Calculated properties

monoclinic SrBO2(OH) in P2_1/c | r²SCAN | mean Bader effective charge QB of Sr: 1.67 e | mean Bader effective charge QB of H: 0.64 e | mean Bader effective charge QB of B: 2.40 e | mean Bader effective charge QB of O: -1.57 e